Computed values

PET-OMat-S (machine-learned potential) predicts that Nb6MnMg in Pm-3 has a conventional cell volume (8 atoms) of 140.3 Å³ and a volume per atom of 17.54 Å³.
HSE06 gives In3N2P in P3m1 a conventional cell volume of 221.2 Å³ and a number of formula units Z of 2.
r2SCAN+U predicts that strontium cobalt oxide (SrCo2O4) in P21/m has a conventional cell volume of 154.7 Å³ and a number of atoms in the cell of 14.
PW91 predicts that hexagonal diamond (C) has a conventional cell volume (4 atoms) of 22.86 Å³.
r²SCAN gives cesium magnesium arsenide (Cs2MgAs2) in P3121 a conventional cell volume (Z = 3) of 566.7 Å³.
PBE+U gives SrMn3Ge4O12 in Im-3 a conventional cell volume of 421.2 Å³ and a number of formula units Z of 2.
LDA predicts that calcium magnesium oxide (CaMg3O8) in R-3 has a conventional cell volume (hexagonal axes, 36 atoms) of 353.3 Å³.
optB88-vdW gives WPtS3Se in Cm a conventional cell volume (Z = 2) of 244.8 Å³.
r²SCAN gives Ag3AuRu2(SO4)6 in P-1 a conventional cell volume (36 atoms) of 469.1 Å³ and a volume per atom of 13.03 Å³.
r2SCAN+U gives strontium manganese hafnium oxide (SrMnHf2O6) in Pmc21 a conventional cell volume (Z = 2) of 262.0 Å³.
PET-OMat-S (machine-learned potential) predicts that Pt2Ge3 in Pnma has a conventional cell volume (Z = 4) of 363.8 Å³.
PET-OMAD-S+D3(BJ) (machine-learned potential) gives GePTe3 in R-3 a conventional cell volume (hexagonal axes) of 758.9 Å³ and a number of atoms in the cell of 30.